InGa3N4 [No. 25]
functional: DFT (r2SCAN)
unit cell volume: 98.62 Å³
number of formula units Z: 1